Calculated properties

| Formula | Space group | System | Method | Remark | Result |
|---|---|---|---|---|---|
| monoclinic BiCuOSe2Sr | P21/m, monoclinic | at T = 300 K | r2SCAN meta-GGA | - | Λ_median of heat-carrying phonons 12 nm; median group velocity of heat-carrying phonons 1.8 km/s; median phonon lifetime (heat-carrying modes) 5.9 ps |
| amorphous 45.9Y2O3·49.6ZrO2·4.5Ta2O5 | - | - | r2SCAN with HSE06's shift | a learned potential made the glass | computed Tauc-plot optical bandgap 5.26 eV; RI at 633 nm 2.051 |
| CoSn3 | P21/m | - | r2SCAN meta-GGA | - | net magnetic moment μ 0.24 μ_B/atom |
| rhombohedral CaO8Sr2V2 | R-3m, rhombohedral | - | r2SCAN meta-GGA | - | bulk modulus 94 GPa |
| orthorhombic AlGeLaY | Amm2, orthorhombic | - | r2SCAN meta-GGA | - | Al 3p PDOS per atom integrated over occupied states 2.1; Al 3p-band center vs. E_F (occupied states) -2.19 eV; Ge 4s PDOS per atom integrated over occupied states 1.3; Ge 4s-band center vs. E_F (occupied states) -8.65 eV; Ge 4p PDOS per atom integrated over occupied states 3.1; Ge 4p-band center vs. E_F (occupied states) -2.46 eV |
| tetragonal Ba3O6Y2 | I4/mmm, tetragonal | - | r2SCAN meta-GGA | - | Pugh's ductility index (B/G) 2.43; speed of longitudinal sound waves 5.04 km/s; shear wave velocity 2.60 km/s; Debye velocity 2.91 km/s; Θ_D 327 K; minimum lattice thermal conductivity κ_min 0.81 W/m-K |
| orthorhombic Ni7Pt5 | C222, orthorhombic | - | r2SCAN with spin–orbit coupling | - | spin contribution to the magnetization 0.52 T |
| Cs2CaZn2O4 | C2/m | - | HSE06 hybrid DFT | - | computed direct band gap 3.79 eV; computed band gap with SOC 3.78 eV |
| rhombohedral AcGaN | R-3m, rhombohedral | - | r2SCAN meta-GGA | - | formation energy per atom -1.05 eV atom⁻¹ |
| monoclinic AlK6O3 | C2/m, monoclinic | - | r2SCAN meta-GGA | - | mean atomic volume 41.4 Å^3/atom |
| pyrite-type NiP2 | - | n-type conduction | HSE06 with spin–orbit coupling | - | 900 K Seebeck coefficient when doped to 1e+18 carriers per cubic centimeter 110 μV/K; 900 K Seebeck coefficient when doped to 1e+19 carriers per cubic centimeter 108 μV/K; 900 K Seebeck coefficient when doped to 1e+20 carriers per cubic centimeter 74 μV/K; 900 K Seebeck coefficient when doped to 1e+21 carriers per cubic centimeter -100 μV/K |
| monoclinic O4VZr | C2/m, monoclinic | - | HSE06 hybrid DFT | - | length of lattice vector a 12.72 Å; lattice parameter b 3.859 Å; c 6.665 Å; angle between the a and c axes of the conventional cell 107.2 deg |
| GaN–Hf0.9Al0.1O1.67N0.19 interface | - | - | r2SCAN meta-GGA | a learned potential made the glass | gate insulator density ρ_ins 8.524 g/cm3; insulator ε_∞ 4.188 |
| tetragonal Br5MnRb2 | I4mm, tetragonal | - | r2SCAN+U+rVV10 | - | shortest Mn–Br bond length 2.48 Å; shortest Rb–Br bond length 3.59 Å |
| orthorhombic Cd6S5Se | C222, orthorhombic | - | GGA-PBEsol | - | hole effective mass (harmonic mean over directions) 0.247 m0; G_Hill 17.21 GPa; VRH Young's modulus 47.10 GPa; frequency of the highest optical mode at Γ in the computed cell 285.2 cm⁻¹; Poisson's ratio (Voigt–Reuss–Hill average) 0.368; aggregate compressional wave velocity V_P 4.061 km/s |
| CaRh4O8 | R-3m | - | r2SCAN meta-GGA | - | volume-normalized absorption cross section of a small nanosphere in water (400–700 nm) 5.1 μm²/μm³; volume-normalized absorption cross section of a small nanosphere in water (700–1350 nm) 6.3 μm²/μm³ |
| tetragonal Co2GaSc3 | P4/mmm, tetragonal | -1.2% axial strain in the [001] direction | HSE06 hybrid DFT | - | lowest q = 0 optical phonon frequency ν_opt (minus sign if imaginary) 118.0 cm⁻¹ |
| tetragonal InSb3Sn2 | I4/mmm, tetragonal | S incorporated on the Sb sublattice (next to 1 In and 5 Sn), sublattice concentration 1/15 | r2SCAN meta-GGA | - | substitution energy E_sub -0.66 eV |
| RbK5O3 | C2/m | - | r2SCAN+rVV10 | - | hole mass m_h at 12 degrees from [10−1] 2.2 m0; m_h* along [101] 8.4 m0; hole mass along the b-axis 21 m0 |
| tetragonal Ni4Pt | I4/m, tetragonal | - | r2SCAN meta-GGA | - | volume scaling exponent of the magnetic moment 0.76; B 224 GPa |
| orthorhombic Ba2GeZn3 | Fmmm, orthorhombic | - | r2SCAN meta-GGA | - | Fermi-level density of states 0.37 per eV per atom |
| In3SiF7 | Cm | holes | r2SCAN with spin–orbit coupling | - | 300 K Seebeck coefficient when doped to 1e+18 carriers per cubic centimeter 644 μV/K; 300 K Seebeck coefficient when doped to 1e+19 carriers per cubic centimeter 446 μV/K; 300 K Seebeck coefficient when doped to 1e+20 carriers per cubic centimeter 248 μV/K; 300 K Seebeck coefficient when doped to 1e+21 carriers per cubic centimeter 66 μV/K |
| Y4Ga2O | P21/m | - | Boltzmann equation in r2SCAN | without scattering by electrons or spins; metallic, and in good metals electrons carry most of the heat; the lattice part leaves out scattering by electrons, so may be too high | ratio of κ_L in the most conductive direction to that in the least conductive at 300 K (Boltzmann transport, r²SCAN) 1.54; lowest principal lattice thermal conductivity at 300 K from the phonon Boltzmann equation with r2SCAN force constants 2.22 W/m-K; mean κ_lat at T = 300 K obtained by solving the phonon Boltzmann equation with r2SCAN force constants 2.70 W/m-K |
| film of TaMoN (001) [P4/nmm] on OsAl2 (001) [I4/mmm] | - | - | r2SCAN+rVV10 | this method failed a lab check: work of separation | work of separation W_sep 3.99 J m⁻² |
| VPd7 | I4/mmm | +2% uniaxial strain along [110] | PET-OMAD-S (machine-learned potential) | - | lowest q = 0 optical phonon frequency ν_opt (minus sign if imaginary) 106.8 cm⁻¹ |
| orthorhombic Rh2SiY | Cmcm, orthorhombic | - | r2SCAN meta-GGA | - | shortest Rh–Si bond length 2.30 Å; shortest Y–Rh bond length 2.98 Å |
| C2H7N4SBr | P-1 | - | r2SCAN+rVV10 | - | ΔE_hull 52 meV per atom; cohesive energy 4.01 eV atom⁻¹; ρ 2.03 g/cm3 |
| wurtzite AlN | P63mc, hexagonal | complex of the H interstitial and Hf incorporated on the Al sublattice | r2SCAN meta-GGA | - | (+2/0) thermodynamic transition level above the valence band edge 1.77 eV; (0/-1) thermodynamic transition level above the valence band edge 4.84 eV |
| HgC4N2H4Cl2 | Imma | - | r2SCAN+rVV10 | - | maximum phonon frequency 3232 cm⁻¹; centroid of the phonon DOS 904 cm⁻¹; Θ_D from the first moment of the phonon DOS 1735 K; largest gap in the vibrational density of states (VDOS) 1595 cm⁻¹; zero-point vibrational energy (ZPVE) 168.2 meV per atom; specific isochoric heat capacity c_v at T = 298 K 0.456 J/g·K |
| hexagonal C2InSnZr4 | P-6m2, hexagonal | - | r2SCAN meta-GGA | metallic, and in good metals electrons carry most of the heat | carrier thermal conductivity at 300 K according to the Wiedemann–Franz law 35 W/m-K; Pugh's ductility index (B/G) 1.47; speed of longitudinal sound waves 5.96 km/s; shear wave velocity 3.56 km/s; Debye velocity 3.94 km/s; Θ_D 445 K; minimum lattice thermal conductivity κ_min 1.0 W/m-K |
| cubic In2O3 | - | complex of an In-site vacancy and Mg incorporated on the In sublattice | HSE06 hybrid DFT | - | binding energy of the complex for Mg_In[-1] + V_In[0] -> (Mg_In–V_In)[-1] (energy cost of separating the pair) 0.38 eV; binding energy of the complex for Mg_In[-1] + V_In[-2] -> (Mg_In–V_In)[-3] (energy cost of separating the pair) -0.23 eV |
| orthorhombic IrRuV2 | Cmcm, orthorhombic | - | r2SCAN meta-GGA | - | V 3d PDOS per atom integrated over occupied states 3.8; V 3d-band center vs. E_F (occupied states) -2.35 eV; Ru 4d PDOS per atom integrated over occupied states 7.3; Ru 4d-band center vs. E_F (occupied states) -2.85 eV; Ir 5d PDOS per atom integrated over occupied states 7.9; Ir 5d-band center vs. E_F (occupied states) -3.67 eV |